Formula & Space group & System & Method & Remark & Result & experiment \\
\hline
co-substituted Ag$_3$In (Ni on 5/15 Ag sites, Sb on 2/5 In sites) & - & - & DFT (r2SCAN) & it fails the test of stability & reaction volume change ΔV/V$_0$ (elements → compound) -9.48 %; enthalpy of formation from the elements 0.0418 eV/atom; energy with respect to the most stable combination of other phases 0.16 eV/atom & - \\
Zr$_2$CoSi$_2$ & C2/m & - & DFT (r2SCAN) & - & energy above the ground-state hull 0.0 meV atom⁻¹; cohesive energy per atom 5.98 eV/atom; electronic DOS g(E$_F$) 0.37 per eV per atom; unenhanced Sommerfeld coefficient γ 4.40 mJ/(mol K²); mass density 6.18 g/cc & - \\
In2Al3As5 & I-4m2 & - & PET-OMAD-S (machine-learned potential) & - & frequency of the lowest Γ-point optical mode (negative values denote imaginary frequencies) 44.18 cm^-1; average linear thermal expansion coefficient at room temperature 2.696 ppm/K; mode-averaged Grüneisen parameter at room temperature 0.327; constant-pressure heat capacity at room temperature 228.9 J/(mol K); S(298.15 K) 338.4 J/(mol K) & - \\
MgRuIrGe & F$\bar{4}$3m & (110) face, film thickness 4.3 Å & PBEsol+DMFT & - & electronic specific heat coefficient 22.044 mJ/(mol K²) & - \\
PrP & Fm-3m & - & r²SCAN+rVV10 & - & energy above the ground-state hull 0.0 meV atom⁻¹; electronic DOS g(E$_F$) 0.08 per eV per atom; unenhanced Sommerfeld coefficient γ 0.40 mJ/(mol K²); mass density 5.44 g/cc & density 5.72 g/cm³ \\
Ba$_2$Hf$_7$O$_{16}$ & R$\bar{3}$ & - & DFT (r2SCAN) & - & phonon contribution to the entropy (T = 50 K) 38 J/(mol K); phonon contribution to the entropy (T = 100 K) 138 J/(mol K); phonon contribution to the entropy (T = 200 K) 345 J/(mol K); phonon contribution to the entropy (T = 298 K) 522 J/(mol K); phonon contribution to the entropy (T = 600 K) 902 J/(mol K); phonon contribution to the entropy (T = 1000 K) 1208 J/(mol K) & - \\
Sc4Ir3 & R-3m & - & DFT (r2SCAN) & - & energy above the ground-state hull 12 meV atom⁻¹; cohesive energy per atom 6.35 eV/atom; electronic DOS g(E$_F$) 0.61 per eV per atom; unenhanced Sommerfeld coefficient γ 10.01 mJ/(mol K²); mass density 9.65 g/cc; formation energy with SOC -0.978 eV/atom & - \\
YPd5P2 & Immm & - & DFT (r2SCAN) & - & energy above the ground-state hull 65 meV atom⁻¹; cohesive energy per atom 4.71 eV/atom; electronic DOS g(E$_F$) 0.50 per eV per atom; unenhanced Sommerfeld coefficient γ 9.44 mJ/(mol K²); mass density 8.74 g/cc & - \\
Co10MoWSi8 & I4/mmm & - & PBEsol+DMFT & - & electronic specific heat coefficient 84.94 mJ/(mol K²) & - \\
TiV4Mn5 & P4/mmm & - & DFT (r2SCAN) & - & energy above the ground-state hull 0.0 meV atom⁻¹; cohesive energy per atom 4.16 eV/atom; electronic DOS g(E$_F$) 0.47 per eV per atom; unenhanced Sommerfeld coefficient γ 11.0 mJ/(mol K²); mass density 6.64 g/cc & - \\
MgHfNbAg & P4mm & - & PBEsol+DMFT & - & electronic specific heat coefficient 6.756 mJ/(mol K²) & - \\
hexagonal WC & - & - & DFT (r2SCAN) & - & mass-specific heat capacity at room temperature 0.181 J/g·K; electronic part of the specific heat 0.2 J/(mol K) & - \\
Pt$_3$AuBe$_2$ & P4/mmm & - & DFT (r2SCAN) & - & energy above the ground-state hull 12 meV atom⁻¹; cohesive energy per atom 5.24 eV/atom; electronic DOS g(E$_F$) 0.25 per eV per atom; unenhanced Sommerfeld coefficient γ 3.60 mJ/(mol K²); mass density 17.01 g/cc; formation energy with SOC -0.537 eV/atom & - \\
L12 YTl$_3$ & - & - & DFT (PBEsol) & - & frequency of the lowest Γ-point optical mode (negative values denote imaginary frequencies) 60.15 cm^-1; average linear thermal expansion coefficient at room temperature 19.99 ppm/K; mode-averaged Grüneisen parameter at room temperature 2.120; constant-pressure heat capacity at room temperature 103.72 J/(mol K); S(298.15 K) 210.68 J/(mol K) & - \\
BaPdPt$_2$Ga$_4$ & R$\bar{3}$m & - & DFT (r2SCAN) & - & energy above the ground-state hull 86 meV atom⁻¹; cohesive energy per atom 4.31 eV/atom; electronic DOS g(E$_F$) 0.27 per eV per atom; unenhanced Sommerfeld coefficient γ 5.04 mJ/(mol K²); mass density 9.67 g/cc; formation energy with SOC -0.681 eV/atom & - \\
Ag$_2$AlBS$_4$ & I$\bar{4}$ & - & DFT (r2SCAN) & - & C$_v$(50 K) 50.4 J/(mol K); C$_v$(100 K) 91.2 J/(mol K); C$_v$(200 K) 143.2 J/(mol K); C$_v$(298 K) 167.2 J/(mol K); C$_v$(600 K) 190.4 J/(mol K); C$_v$(1000 K) 196.0 J/(mol K) & - \\
MnAm$_6$Ge$_2$S$_{14}$ & P3 & - & DFT (r2SCAN) & - & energy above the ground-state hull 0.0 meV atom⁻¹; cohesive energy per atom 4.40 eV/atom; electronic DOS g(E$_F$) 0.59 per eV per atom; unenhanced Sommerfeld coefficient γ 32.2 mJ/(mol K²); mass density 6.81 g/cc; formation energy with SOC -1.556 eV/atom & - \\
Mn6CN2 & P-31m & at 10 GPa & PBEsol+DMFT & - & electronic specific heat coefficient 103.05 mJ/(mol K²) & - \\
Ta$_2$RhPt & P4/mmm & - & DFT (r2SCAN) & - & energy above the ground-state hull 0.0 meV atom⁻¹; cohesive energy per atom 7.39 eV/atom; electronic DOS g(E$_F$) 0.62 per eV per atom; unenhanced Sommerfeld coefficient γ 5.80 mJ/(mol K²); mass density 17.29 g/cc; formation energy with SOC -0.630 eV/atom & - \\
SrIn2H2 & P-3m1 & - & PET-OMAD-S (machine-learned potential) & - & frequency of the lowest Γ-point optical mode (negative values denote imaginary frequencies) 75.02 cm^-1; average linear thermal expansion coefficient at room temperature 13.38 ppm/K; mode-averaged Grüneisen parameter at room temperature 0.840; constant-pressure heat capacity at room temperature 96.70 J/(mol K); S(298.15 K) 154.55 J/(mol K) & - \\
Nb4InB2S & P-6m2 & - & DFT (r2SCAN) & - & energy above the ground-state hull 0.0 meV atom⁻¹; cohesive energy per atom 6.19 eV/atom; electronic DOS g(E$_F$) 0.31 per eV per atom; unenhanced Sommerfeld coefficient γ 5.92 mJ/(mol K²); mass density 7.29 g/cc & - \\
MnNi$_9$Cu$_2$ & P4/mmm & - & DFT (r2SCAN) & - & energy above the ground-state hull 38 meV atom⁻¹; cohesive energy per atom 4.44 eV/atom; electronic DOS g(E$_F$) 0.68 per eV per atom; unenhanced Sommerfeld coefficient γ 19.3 mJ/(mol K²); mass density 9.06 g/cc & - \\
Hf$_2$ON$_2$ & I4/mmm & - & DFT (r2SCAN) & - & C$_v$(50 K) 18.0 J/(mol K); C$_v$(100 K) 44.5 J/(mol K); C$_v$(200 K) 75.5 J/(mol K); C$_v$(298 K) 93.5 J/(mol K); C$_v$(600 K) 114.5 J/(mol K); C$_v$(1000 K) 120.5 J/(mol K) & - \\
Nb$_4$FeSi$_3$ & I4/mcm & - & DFT (r2SCAN) & - & energy above the ground-state hull 29 meV atom⁻¹; cohesive energy per atom 6.18 eV/atom; electronic DOS g(E$_F$) 0.36 per eV per atom; unenhanced Sommerfeld coefficient γ 6.80 mJ/(mol K²); mass density 7.04 g/cc & - \\